First-principles data

formula  space group  method  result
intermetallic Ca₃Pd₄Sn₄  I-43m, #217  r2SCAN  energy above hull (E_hull) 113 meV/atom; cohesive energy of the solid 3.91 eV/atom; electronic density of states at the Fermi level N(EF) 0.51 per eV per atom; γ_bare 13.2 mJ/(mol K²); crystal density 6.37 g/cc; formation energy with SOC -0.665 eV/atom
TiIrZn  Cmcm  r2SCAN  energy above hull (E_hull) 14 meV/atom; cohesive energy of the solid 5.12 eV/atom; electronic density of states at the Fermi level N(EF) 0.38 per eV per atom; γ_bare 2.67 mJ/(mol K²); crystal density 11.21 g/cc; formation energy with SOC -0.687 eV/atom
NbFeSi  P21/m  r2SCAN  energy above hull (E_hull) 13 meV/atom; cohesive energy of the solid 5.81 eV/atom; electronic density of states at the Fermi level N(EF) 0.54 per eV per atom; γ_bare 3.78 mJ/(mol K²); crystal density 7.08 g/cc
intermetallic MgAu₄Zn₂Al  R-3m, #166  r2SCAN  energy above hull (E_hull) 27 meV/atom; cohesive energy of the solid 3.10 eV/atom; electronic density of states at the Fermi level N(EF) 0.24 per eV per atom; γ_bare 4.48 mJ/(mol K²); crystal density 12.47 g/cc; formation energy with SOC -0.367 eV/atom